intermetallic Sc2ZrIr in Pnma, no. 62 was studied in DFT (r2SCAN), where its calculated band gap with spin-orbit coupling equals 0.00 eV.
PtY8Te4Se3 in R-3m, no. 166 was studied in hybrid DFT (HSE06), where its calculated band gap with spin-orbit coupling equals 0.00 eV.
Al7GaLa7TlO24 in R3, no. 146 was studied in r2SCANh, where its calculated band gap with spin-orbit coupling equals 2.81 eV, its density equals 6.92 g/cm³ and its energy above competing phases equals 33 meV/atom.
intermetallic WMnRhIr in Pmmm, no. 47 was studied in DFT (r2SCAN), where its calculated band gap with spin-orbit coupling equals 0.00 eV.
intermetallic LaMgSnBi in Pmmm, no. 47 was studied in r2SCAN+rVV10, where its calculated band gap with spin-orbit coupling equals 0.00 eV.
Within hybrid DFT (HSE06), a random alloy of Mo(Se0.375S0.625)2 in P63/mmc, no. 194 is found to have a calculated band gap with spin-orbit coupling of 1.45 eV and a calculated gap bowing of -0.02 eV.
Within hybrid DFT (HSE06), La3Bi2Sb in Immm is found to have a calculated band gap with spin-orbit coupling of 0.00 eV.
Within hybrid DFT (HSE06), SnCs4Ge3Br12 in Im-3m, no. 229 is found to have a calculated band gap with spin-orbit coupling of 0.56 eV.
AuTe2Br in Cm was studied in r2SCAN+rVV10, where its calculated band gap with spin-orbit coupling equals 0.00 eV.
the barium calcium gold arsenide BaCaAu2As2 in P-3m1, no. 164 was studied in hybrid DFT (HSE06), where its calculated band gap with spin-orbit coupling equals 0.00 eV.
Within DFT (r2SCAN), intermetallic Ti3Ta in Pmm2, no. 25 is found to have a calculated band gap with spin-orbit coupling of 0.00 eV. In experiments on Ti3Ta (phase not stated), the band gap is 0 eV (a metal, no gap).
the potassium thallium gold oxide K4Tl3AuO8 in C2/m, no. 12 was studied in DFT (r2SCAN), where its calculated band gap with spin-orbit coupling equals 1.34 eV.
A random alloy of Si2.222Te0.778N4 in P1 was studied in hybrid DFT (HSE06) (remark: The cell didn't keep the structure that is given, since its atoms moved up to 2.0 Å from their sites and the atoms of one kind of site moved 0.86 Å together, so its values are those of a distorted form), where its calculated band gap with spin-orbit coupling equals 1.85 eV.
the calcium magnesium scandium telluride Ca3MgSc3Te8 in R-3m, no. 166 was studied in r2SCAN+rVV10, where its calculated band gap with spin-orbit coupling equals 0.00 eV.
Within DFT (r2SCAN), Fe2NiIr3 in Cmmm is found to have a calculated band gap with spin-orbit coupling of 0.00 eV.
A random alloy of Ba0.375Sr0.625Cu2O2 in I41/amd, no. 141 was studied in hybrid DFT (HSE06), where its calculated band gap with spin-orbit coupling equals 2.89 eV.
Within hybrid DFT (HSE06), In24As7PO56 in C2, no. 5 is found to have a calculated band gap with spin-orbit coupling of 2.53 eV.
Within DFT (r2SCAN), intermetallic LaAu2ZnGa in I-4m2, no. 119 is found to have a calculated band gap with spin-orbit coupling of 0.00 eV.
CaMgBi2 in P4/nmm was studied in r2SCAN+rVV10, where its calculated band gap with spin-orbit coupling equals 0.00 eV.
Mg8Au2In in C2/m was studied in DFT (r2SCAN), where its calculated band gap with spin-orbit coupling equals 0.00 eV.
W8InCu4Bi3O32 in P-1, no. 2 was studied in DFT (r2SCAN), where its calculated band gap with spin-orbit coupling equals 1.00 eV.
intermetallic Pd6AuIn in P-6m2, no. 187 was studied in DFT (r2SCAN), where its calculated band gap with spin-orbit coupling equals 0.00 eV.
the hafnium manganese germanide Hf6MnGe2 in P-62m, no. 189 was studied in DFT (r2SCAN), where its calculated band gap with spin-orbit coupling equals 0.00 eV.
Within r2SCANh, Al11Cu6Ag6TlS24 in P1, no. 1 is found to have a calculated band gap with spin-orbit coupling of 0.99 eV, a density of 3.96 g/cm³ and an energy above competing phases of 66 meV/atom.
the gold tin iridium selenide AuSnIrSe3 in Cmcm, no. 63 was studied in hybrid DFT (HSE06), where its calculated band gap with spin-orbit coupling equals 0.00 eV.
Pd8Te2S in C2/m, no. 12 was studied in hybrid DFT (HSE06), where its calculated band gap with spin-orbit coupling equals 0.00 eV.
Within hybrid DFT (HSE06), a random alloy of Sr4Hf1.143Ti1.857O10 in I4/mmm, no. 139 is found to have a calculated band gap with spin-orbit coupling of 3.77 eV, a calculated least direct gap of 4.06 eV and a calculated gap bowing of 1.33 eV.
Within hybrid DFT (HSE06), a random alloy of ZnSi(As0.625P0.375)2 in I-42d, no. 122 is found to have a calculated band gap with spin-orbit coupling of 1.72 eV and a calculated gap bowing of 0.36 eV.
PdGe2Te4 in R-3m was studied in r2SCAN+rVV10, where its calculated band gap with spin-orbit coupling equals 0.00 eV.
Sr2MgPt2 in Immm was studied in DFT (r2SCAN), where its calculated band gap with spin-orbit coupling equals 0.00 eV.
RuB144O23 in P3m1, no. 156 was studied in hybrid DFT (HSE06), where its calculated band gap with spin-orbit coupling equals 1.61 eV.
Within DFT (r2SCAN), the uranium molybdenum boride U5Mo10B24 in Pmmn, no. 59 is found to have a calculated band gap with spin-orbit coupling of 0.00 eV.